First-principles data

Sc3Cu3SiGe2 in P-62m
functional: HSE06 hybrid DFT
lowest ω_opt(Γ) (< 0 if imaginary): 115.2 cm^-1

Sc2GeSe in R-3m, [0001], [1-100] shear strain component = +3.38%
functional: r2SCAN meta-GGA
lowest ω_opt(Γ) (< 0 if imaginary): 136.8 cm^-1

HfTiSi2S8 in I-4m2, -2.25% uniaxial strain parallel to [100]
functional: r2SCAN+D3(BJ)-ATM
lowest ω_opt(Γ) (< 0 if imaginary): -62.86 cm^-1
mean clamped-ion dielectric constant: 9.657
long-wavelength refractive index n∞ averaged over polarisation directions: 3.108

YRh4Si6 (yttrium rhodium silicide) in I-42m
functional: PET-OMat-S (machine-learned potential)
lowest ω_opt(Γ) (< 0 if imaginary): 66.71 cm^-1

AgHS in Aem2, (100)-plane biaxial strain: -0.75%
functional: HSE06+D3
lowest ω_opt(Γ) (< 0 if imaginary): 51.18 cm^-1

CuHg2GaSe4 (copper mercury gallium selenide) in I-42m
functional: PET-OMAD-S (machine-learned potential)
lowest ω_opt(Γ) (< 0 if imaginary): 29.25 cm^-1
directionally averaged lattice thermal conductivity κL at 300 K: 1.138 W/m-K
κL perpendicular to c at 300 K: 1.298 W/m-K
c-axis κ_lat at 300 K: 0.819 W/m-K
average lattice thermal conductivity of the isotopically pure crystal at 300 K: 1.144 W/m-K

SiSSe in C2/m, pressure: 2 GPa
functional: rVV10
lowest ω_opt(Γ) (< 0 if imaginary): 83.78 cm^-1

Cu2MnSiSe4 in I-42m, +1.6% biaxial strain in the (001) plane, other dimensions held
functional: HSE06 hybrid DFT
lowest ω_opt(Γ) (< 0 if imaginary): 60.49 cm^-1

BaMnWO6 (barium manganese tungsten oxide) in P312
functional: MACE-MPA-0 (machine-learned potential)
lowest ω_opt(Γ) (< 0 if imaginary): 87.42 cm^-1

Cd2Zn2STe3 in R3m
functional: Stillinger-Weber (force field)
lowest ω_opt(Γ) (< 0 if imaginary): 38.72 cm^-1

WAs2 (tungsten arsenide) in I4/mcm
functional: rev-vdW-DF2
lowest ω_opt(Γ) (< 0 if imaginary): 86.89 cm^-1

Y2AlInO6 in P21/c, on the lattice of Sc2AlInO6
functional: GGA-PBEsol
lowest ω_opt(Γ) (< 0 if imaginary): 103.0 cm^-1
mean clamped-ion dielectric constant: 4.328
long-wavelength refractive index n∞ averaged over polarisation directions: 2.080

chalcopyrite LiInSe2
functional: r2SCAN meta-GGA
lowest ω_opt(Γ) (< 0 if imaginary): 65.15 cm^-1
mean clamped-ion dielectric constant: 5.335
long-wavelength refractive index n∞ averaged over polarisation directions: 2.310
birefringence n∥ − n⊥ relative to the optic axis: 0.076
observed: LiInSe2 (Pna21): refractive index = 2.5228 (single crystal, at 500 nm, least principal value, as-grown crystal, n_X)

CdI2-type NiO2
functional: rVV10
lowest ω_opt(Γ) (< 0 if imaginary): 472.1 cm^-1

Mg2CdSnSe4 (magnesium cadmium tin selenide) in Pmm2
functional: MACE-MPA-0 (machine-learned potential)
lowest ω_opt(Γ) (< 0 if imaginary): 38.08 cm^-1

ZnIn2Se4 (zinc indium selenide) in P-42m, (001)-plane biaxial strain: +2%
functional: HSE06 hybrid DFT
lowest ω_opt(Γ) (< 0 if imaginary): 58.31 cm^-1